{"compound": "tetragonal Au7InSr2", "space_group": "P-4m2, no. 115", "method": "r²SCAN", "second-order elastic constant C11 [GPa]": 76.4, "second-order elastic constant C12 [GPa]": 68.9, "second-order elastic constant C13 [GPa]": 78.1, "second-order elastic constant C33 [GPa]": 133, "second-order elastic constant C44 [GPa]": 15.9, "second-order elastic constant C66 [GPa]": 12.5}
{"compound": "triclinic Cs3LiO16Ti7", "space_group": "P1, no. 1", "method": "r²SCAN", "me* [mₑ]": 2.60}
{"compound": "amorphous Hf87Al8Si5 oxide", "method": "r²SCAN with HSE06's shift", "remark": "a learned potential made the glass", "calculated band gap energy by the Tauc method [eV]": 5.528, "index of refraction at 633 nm": 2.036}
{"compound": "tetragonal Al6CrTi", "space_group": "P4/mmm, no. 123", "method": "r²SCAN", "net magnetization [μ_B/atom]": 0.41}
{"compound": "Sr5In3", "space_group": "I4/mcm", "system": "neutral Sr vacancy, site 4c at 0 0 0, Sr-rich", "method": "r²SCAN", "defect formation energy without geometry optimisation [eV]": 1.73}
{"compound": "monoclinic H4NO2Sb", "space_group": "P21/c, no. 14", "method": "r²SCAN+rVV10", "b-axis electron effective mass [mₑ]": 0.38, "electron effective mass along a [mₑ]": 0.62, "me* (⊥ ab) [mₑ]": 3.4}
{"compound": "monoclinic AgMg5Y4", "space_group": "C2/m, no. 12", "method": "r²SCAN", "interband contribution to ε2 at 3 eV": 9.7, "interband contribution to ε2 at 5 eV": 5.9}
{"compound": "tetragonal Au4Ba2MgSn3", "space_group": "P-4m2, no. 115", "method": "r²SCAN", "reflectance at 450 nm [%]": 51, "reflectance at 550 nm [%]": 58, "reflectance at 633 nm [%]": 55, "reflectance at 650 nm [%]": 54}
{"compound": "orthorhombic CO2", "space_group": "Pbcn, no. 60", "system": "ε_biax = -2.25% in the (100) plane", "method": "rVV10", "hole eff. mass (directional harmonic avg.) [mₑ]": 2.779, "energy difference ΔE with respect to the unstrained lattice [meV/atom]": 0.951, "⟨σ∥⟩ (tension positive) [GPa]": -0.505}
{"compound": "monoclinic Mg2Nb2Se7", "space_group": "C2/m, no. 12", "method": "SevenNet-0 (machine-learned potential)", "frequency of the lowest Γ-point optical mode (negative values denote imaginary frequencies) [cm-1]": 26.23}
{"compound": "monoclinic Al2GeMo3Si3", "space_group": "C2, no. 5", "method": "r²SCAN", "formation enthalpy [eV/atom]": -0.36}
{"compound": "Ca2PdH6", "space_group": "I4/mmm", "method": "r²SCAN", "interband contribution to ε2 at 3 eV": 2.4, "interband contribution to ε2 at 5 eV": 2.3}